DFT results

HSE06 predicts that Cs3KAs2O5 (Cm) has a computed E_g of 3.78 eV. HSE06 predicts that CuLi2NaH4 (I-42m) has a computed E_g of 3.20 eV. HSE06 gives C13H12N4O2 (P21/m) a computed E_g of 2.41 eV. HSE06 predicts that FrTl3Br8 (P-3m1) has a computed E_g of 2.30 eV. HSE06 gives double perovskite IrMgNd2O6 (remark: 4f levels left out) a computed E_g of 1.52 eV. HSE06 gives BaSi2TeO8 (C2/m) a computed E_g of 4.48 eV. HSE06 predicts that K2SrTaNb5Cl18 (P1) has a computed E_g of 1.68 eV. PBEsol gives the (100) surface of Ba4SbTe2Cl (I4/mmm) (13.7 Å film) a computed E_g of 0.58 eV. PBEsol+DMFT predicts that VPbO2 (R-3m) (-1% uniaxial strain along [11-20]) has a computed E_g of 0.00 eV. HSE06+D3 predicts that As4SO7 (P-1) (on the lattice of P4SO7) has a computed E_g of 4.14 eV. HSEsol gives Ga3AsP3H3 (Cmc21) (spin-paired calculation) a computed E_g of 1.65 eV. GW (G0W0@r2SCAN) predicts that 1T-PtS2 has a computed E_g of 1.18 eV. When it is measured, the band gap is 0.95 eV.